{"formula": "Rh5Sn", "sg": "Cmmm", "xc": "r2SCAN", "small-sphere absorption in water over the 400–700 nm range [μm²/μm³]": 11, "small-sphere absorption in water over the 700–1350 nm range [μm²/μm³]": 2.4}
{"formula": "Sc2MgN", "sg": "Cmcm", "xc": "r2SCAN", "small-sphere absorption in water over the 400–700 nm range [μm²/μm³]": 27, "small-sphere absorption in water over the 700–1350 nm range [μm²/μm³]": 7.4}
{"formula": "orthorhombic Al4CuPdSr2", "sg": "Amm2", "xc": "r2SCAN", "small-sphere absorption in water over the 400–700 nm range [μm²/μm³]": 22, "small-sphere absorption in water over the 700–1350 nm range [μm²/μm³]": 7.3}
{"formula": "tetragonal Ag3CuSn4Sr2", "sg": "P-4m2", "xc": "r2SCAN", "small-sphere absorption in water over the 400–700 nm range [μm²/μm³]": 24, "small-sphere absorption in water over the 700–1350 nm range [μm²/μm³]": 6.2}